Computed values

TiNb3Co8 (P3m1) / PBEsol / cell volume V 145.0 Å³ / number of formula units Z 1
CsNa2Bi (Pmmn) / PBEsol / cell volume V 319.3 Å³ / number of formula units Z 2
monoclinic HgSn2Pb2S5 (Cm) / r²SCAN / cell volume V (20 atoms) 517.3 Å³
triclinic Ga6InAlN8 (P1) / GFN1-xTB (tight binding) / cell volume V 213.4 Å³ / number of formula units Z 1